{"formula": "tetragonal NaMg2InSe4", "sg": "I-42m", "xc": "r²SCAN+SOC", "valence-band split-off energy [eV]": 0.35, "spin splitting ΔEVB [meV]": 0.00, "VB spin-splitting coefficient α [eV Å]": 0.05, "spin splitting ΔCB [meV]": 0.00}
{"formula": "tetragonal Ga4GeSb2Te", "sg": "I-42m", "xc": "r²SCAN+SOC", "valence-band split-off energy [eV]": 0.61, "spin splitting ΔEVB [meV]": 0.00, "VB spin-splitting coefficient α [eV Å]": 0.07, "spin splitting ΔCB [meV]": 0.00, "SOC-induced spin-splitting parameter α (conduction band) [eV Å]": 0.08}